We ran r2SCAN+rVV10 on triclinic C18H16Cl2 (P-1, #2) and found that its average Bader volume of C is 10.6 Å3, its average Bader volume of H is 6.2 Å3 and its average Bader volume of Cl is 29.3 Å3.
We ran r2SCAN+rVV10 on triclinic C10H9NO2Se (P-1, #2) and found that its average Bader volume of C is 9.3 Å3, its average Bader volume of H is 6.2 Å3, its average Bader volume of O is 16.9 Å3, its average Bader volume of N is 11.4 Å3 and its average Bader volume of Se is 26.0 Å3.
When monoclinic Fe2CuCl8 (C2/m, #12) is calculated with r2SCAN+U+rVV10, the average Bader volume of Cu is 10.5 Å3, the average Bader volume of Fe is 11.1 Å3 and the average Bader volume of Cl is 29.8 Å3.
We ran r²SCAN on orthorhombic Pd5IrSc6 (Cmmm, #65) and found that its average Bader volume of Sc is 10.6 Å3, its average Bader volume of Ir is 27.4 Å3 and its average Bader volume of Pd is 24.1 Å3.
When monoclinic Sn5Ga2Ca5 (C2/m, #12) is calculated with r²SCAN, the average Bader volume of Ca is 15.5 Å3, the average Bader volume of Ga is 25.1 Å3 and the average Bader volume of Sn is 39.9 Å3.
We ran r2SCAN+U on monoclinic MoRb2CsF6 (P2_1/c, #14) and found that its average Bader volume of Cs is 35.7 Å3, its average Bader volume of Rb is 26.9 Å3, its average Bader volume of Mo is 13.0 Å3 and its average Bader volume of F is 17.3 Å3.
When monoclinic Cd2Tl3SbO6 (C2/m, #12) is calculated with r²SCAN, the average Bader volume of Tl is 23.6 Å3, the average Bader volume of Cd is 14.9 Å3, the average Bader volume of Sb is 9.3 Å3 and the average Bader volume of O is 13.0 Å3.
When NdCuAl3 (I4mm) is calculated with r²SCAN, the average Bader volume of Nd is 20.8 Å3, the average Bader volume of Cu is 25.9 Å3 and the average Bader volume of Al is 15.9 Å3.